Mn1 Ni4 Y1 [F-43m] by DFT (r2SCAN) → magnetic moment 0.94 μB/atom
Cu11 Si4 Y3 [P6<sub>3</sub>/mmc] by DFT (r2SCAN) → formation energy -0.33 eV/atom
Mg4SSe3 [Pm-3m], at 12 GPa by PET-OMAD-S (machine-learned potential) → mean lattice thermal conductivity at 300 K 22.55 W/(m K), mean lattice thermal conductivity at 300 K with a single isotope of each element 23.95 W/(m K)
Cr1 O6 Ta1 Ti1 [P4<sub>2</sub>nm] by r²SCAN+U → volume 10.7 Å³/atom
Li1 Se2 Zr1 [P-3m1] by DFT (r2SCAN) → highest phonon frequency 321 cm-1, mean phonon frequency 168 cm-1, Debye temperature of the mean phonon frequency 323 K, widest phonon gap 9 cm-1, zero point energy 31.3 meV/atom, isochoric specific heat at 298 K 0.366 J/(g K)
Co8 Fe1 (100) surface [I4/mmm], 11.1 Å film by hybrid DFT (HSE06) (remark: doubtful: the run may have ended in a false, metastable or unconverged electronic or spin state) → density of states within about 0.2 eV of the Fermi level 0.261 states/eV per atom, spin polarisation near the Fermi level -16.76 %, largest spin moment on one atom 3.291 μB
B20 PtAl [P213], electrons by HSE06 + SOC → Seebeck coefficient at 600 K (doping 1e+18 per cm³) 30 μV/K, Seebeck coefficient at 600 K (doping 1e+19 per cm³) 30 μV/K, Seebeck coefficient at 600 K (doping 1e+20 per cm³) 28 μV/K, Seebeck coefficient at 600 K (doping 1e+21 per cm³) 3 μV/K
Al1 Bi1 Co2 Nb2 [I-42d], at 300 K by DFT (r2SCAN) → lattice thermal conductivity within one 100 nm grain (a) 7.2 W/(m K), lattice thermal conductivity within one 100 nm grain (b) 7.2 W/(m K), lattice thermal conductivity within one 100 nm grain (c) 4.7 W/(m K)
As1 Cu1 Ni2 O6 [R3] by r²SCAN+U and HSE06 → largest shear thickness coupling k2 10.5 %, largest clamped film e31f 1.38 C/m², largest harvesting figure 11.0 GPa
As2 K2 Si1 [Ibam], at 600 K by r²SCAN+rVV10 → lattice thermal conductivity 0.90 W/(m K), isotopically pure lattice thermal conductivity 0.90 W/(m K), lattice thermal conductivity in 100 nm grains 0.78 W/(m K), lattice thermal diffusivity 0.64 mm²/s, isochoric heat capacity 1.40 MJ/(m³ K), heat capacity weighted anharmonic linewidth percent of frequency 5.8
ordered CdS<sub>0.4</sub>Te<sub>0.6</sub> [Imm2] by N12 → computed band gap 0.42 eV
Ag1 Cu2 [I4/mmm] by DFT (r2SCAN) → resistivity times mean free path along worst axis 9.01 ×10⁻¹⁶ Ω m²
non-crystalline Hf<sub>0.76</sub>Mg<sub>0.19</sub>La<sub>0.05</sub>O<sub>1.785</sub> by r²SCAN+rVV10 (remark: a learned potential made the glass; this method failed its lab check; its conductivities tend to be low) → Allen-Feldman thermal conductivity (100 K) 0.405 W/(m K), Allen-Feldman thermal conductivity (150 K) 0.564 W/(m K), Allen-Feldman thermal conductivity (200 K) 0.686 W/(m K), Allen-Feldman thermal conductivity (250 K) 0.773 W/(m K), Allen-Feldman thermal conductivity (400 K) 0.913 W/(m K), Allen-Feldman thermal conductivity (500 K) 0.956 W/(m K)
monoclinic ZnSiO<sub>3</sub>(100) on c-BN(111)B by r²SCAN+rVV10 with HSE06 band edges → valence offset (film less substrate) -4.42 eV, conduction offset (film less substrate) -4.67 eV
Ga9 O2 S13 Tl3 [P-6] by DFT (r2SCAN) (remark: signs depend on the cell's orientation) → ions' part of the Pockels coefficient (r11) -2.28 pm/V, ions' part of the Pockels coefficient (r22) 1.11 pm/V
Si2 Y1 [I4/mmm] by hybrid DFT (HSE06) → lowest optical phonon at the zone centre (negative if imaginary) 193.2 cm⁻¹
Fm-3m LiCl(100) on Pna21 CdP2(010), fit 2 by r²SCAN+rVV10 with HSE06 band edges → valence offset (film less substrate) -4.09 eV, conduction offset (film less substrate) 1.68 eV
Bi1 I1 In2 Se4 [Pnma], at 300 K by r²SCAN+rVV10 → cubic forces at classical thermal displacements percent of harmonic 19, four phonon percent of heat carrying phonons scattering 15, tunnelling percent of conductivity 20
Ho1 Na2 Nd1 O4 [I-4m2] by r²SCAN shifted to the HSE06 gap → refractive index at long wavelengths 1.85, electronic permittivity 3.40, refractive index at 589 nm 1.88, birefringence at long wavelengths 0.028, birefringence at 589 nm 0.030, Abbe number 38
Ag1 Bi3 [P-1] by r²SCAN+rVV10 → magnetic moment 0.00 μB/atom
S2 Se2 Te3 Y4 [C2/m] by r²SCAN+rVV10 → shear modulus 25.3 GPa, Young's modulus 65.5 GPa, Poisson ratio 0.29, density 5.08 g/cm³, hydrostatic bulk modulus 52.9 GPa, universal anisotropy index 0.89
Lu1 O3 Pr1 [Pnma] by DFT (r2SCAN) → mean on site force constant (Pr) 201 N/m, mean on site force constant (Lu) 263 N/m, mean on site force constant (O) 156 N/m
amorphous Ge21Te79 by r²SCAN+rVV10 (remark: a learned potential made the glass; its conductivities tend to be high) → Cahill-Pohl minimum thermal conductivity at 300 K 0.23 W/(m K), Cahill-Pohl minimum thermal conductivity at high temperature 0.24 W/(m K), longitudinal speed of sound 2.20 km/s, transverse speed of sound 1.19 km/s
Ge1 O3 Sn1 [R-3], at 600 K by r²SCAN+rVV10 → frequency below which heat is carried (50%) 47 cm-1, frequency below which heat is carried (90%) 135 cm-1
Co1 Se4 V2 [C2/m] by DFT (r2SCAN) → bulk modulus 71 GPa
SnGe4Si7 [P3m1] by GFN1-xTB (tight binding) → lowest optical phonon at the zone centre (negative if imaginary) 31.09 cm⁻¹
As1 Cu1 Te3 [Cmc2<sub>1</sub>] by r²SCAN+rVV10 → states at Fermi level with spin-orbit coupling 0.008 per eV per atom
O1 Sc2 [I4<sub>1</sub>/amd] by DFT (r2SCAN) → formation energy -2.14 eV/atom
hexagonal CdSe(11-20)/tetragonal ZnP<sub>2</sub>(001) interface by r²SCAN+rVV10 → work of separation 1.08 J/m², shortest distance across 2.42 Å, interface dipole 0.366 eV
In5 La2 Pd4 [Fmmm] by DFT (r2SCAN) → permittivity at 633 nm (ε1) -4.5, permittivity at 633 nm (ε2) 15
Co1 Li1 Mg1 Pb1 [F-43m] by LDA+SOC (remark: doubtful) → largest spin moment on one atom 0.006 μB
Rh2O3(II)-type Al<sub>2</sub>O<sub>3</sub>, at 300 K by DFT (r2SCAN) → lattice thermal conductivity 21 W/(m K), isotopically pure lattice thermal conductivity 21 W/(m K), lattice thermal conductivity in 100 nm grains 14 W/(m K), lattice thermal diffusivity 6.5 mm²/s, isochoric heat capacity 3.19 MJ/(m³ K), heat capacity weighted anharmonic linewidth percent of frequency 0.87 [expt.: Al2O3 (alumina): thermal conductivity 30 W/(m K) (ceramic, 298 K)]